According to mBJ, γ-trigermanium tetranitride (under biaxial strain of -1.6% in the (110) plane) has a hole mass (harmonic mean over directions) of 0.956 m_e and a median energy of the optical transitions of 9.716 eV.

According to r²SCAN+D3(BJ), BiGeTe3 in P-31m has a hole mass (harmonic mean over directions) of 0.391 m_e.

At the r²SCAN+D3(BJ) level, Ne (neon) in Im-3m (under biaxial strain of +2% in the (001) plane) (remark: doubtful: two programs disagree under rVV10) shows a hole mass (harmonic mean over directions) of 6.641 m_e.

At the DFT-PBEsol level, LN-type zinc tin trioxide (+1.5% biaxial strain in (11-20), no Poisson relaxation) shows a hole mass (harmonic mean over directions) of 2.266 m_e, an energy relative to the unstrained cell of 5.656 meV/atom and a mean in-plane stress, positive in tension of 5.603 GPa.